First-principles data

## Cu₃FeSe₄ in P4̄3m, cubic
LDA results
cell volume: 152.6 Å³
number of formula units Z: 1

## LuMg₃ in Pm3̄m, cubic
rev-vdW-DF2 results
cell volume: 97.41 Å³
number of formula units Z: 1

## Bi3SbSeTe5 in Pm
rev-vdW-DF2 results
cell volume (Z = 1): 333.5 Å³

## Al₃La₃Ru₂ in C2/m, monoclinic
r2SCAN+D3(BJ) results
cell volume: 374.6 Å³
number of atoms in the cell: 16
volume per atom: 23.41 Å³

## NbSiC2 in P3m1
PBEsol results
cell volume (12 atoms): 145.1 Å³

## MgS in Pmmn, orthorhombic
r2SCAN results
cell volume (12 atoms): 292.7 Å³

## Li2WS3 in R-3c
r2SCAN results
cell volume (hexagonal axes): 548.0 Å³
number of atoms in the cell: 36
volume per atom: 15.22 Å³

## La₂O₇Ti₂ in C2/m, monoclinic
PBEsol results
cell volume: 357.0 Å³
number of formula units Z: 2
volume per atom: 16.23 Å³

## PrGeSi in Imma
r2SCAN results
cell volume: 267.5 Å³
number of atoms in the cell: 12

## Au₃Rb₃Sb₂ in R3̄m, rhombohedral
r2SCAN results
cell volume (hexagonal axes): 812.2 Å³
number of atoms in the cell: 24

## Mo4O7F in P1
r2SCAN results
cell volume: 134.8 Å³
number of atoms in the cell: 12

## Ge₉Pb in R3m, rhombohedral
GFN1-xTB (tight binding) results
cell volume (hexagonal axes): 775.9 Å³
number of atoms in the cell: 30